First-principles data

Bi2 In4 S9 (P2_1/m, no. 11) / r2SCAN+rVV10 / elastic tensor component C11 66.3 GPa / elastic tensor component C12 25.3 GPa / elastic tensor component C13 13.5 GPa / elastic tensor component C22 97.0 GPa / elastic tensor component C23 33.7 GPa / elastic tensor component C33 55.0 GPa
Cu4 Ga1 Ge3 La2 (P-4m2, no. 115) / r²SCAN / elastic tensor component C11 175 GPa / elastic tensor component C12 46.9 GPa / elastic tensor component C13 80.1 GPa / elastic tensor component C33 144 GPa / elastic tensor component C44 69.7 GPa / elastic tensor component C66 50.1 GPa
As4 Au2 Ba3 Zn2 (P-3m1, no. 164) / r2SCAN+rVV10 / elastic tensor component C11 118 GPa / elastic tensor component C12 43.6 GPa / elastic tensor component C13 32.3 GPa / elastic tensor component C33 95.5 GPa / elastic tensor component C44 30.8 GPa / elastic tensor component C14 -4.0 GPa
Cu4 Er3 Sn4 (C2/m, no. 12) / r²SCAN / elastic tensor component C44 64.6 GPa / elastic tensor component C55 48.8 GPa / elastic tensor component C66 50.2 GPa / elastic tensor component C15 8.7 GPa / elastic tensor component C25 3.4 GPa / elastic tensor component C35 -2.2 GPa
Ga1 La2 Mn1 O6 (P2_1/c, no. 14) / r2SCAN+U / elastic tensor component C46 -1.9 GPa
Ca6Cu3N5 (P42mc) / r²SCAN / elastic tensor component C11 165 GPa / elastic tensor component C12 35.4 GPa / elastic tensor component C13 50.1 GPa / elastic tensor component C33 123 GPa / elastic tensor component C44 28.0 GPa / elastic tensor component C66 25.5 GPa
Ga1 Nb1 Rh2 (I4/mmm, no. 139) / r²SCAN / elastic tensor component C11 286 GPa / elastic tensor component C12 217 GPa / elastic tensor component C13 178 GPa / elastic tensor component C33 363 GPa / elastic tensor component C44 72.6 GPa / elastic tensor component C66 166 GPa
Ge1 Ir6 Zn5 (Cmmm, no. 65) / r²SCAN / elastic tensor component C44 120 GPa / elastic tensor component C55 120 GPa / elastic tensor component C66 72.1 GPa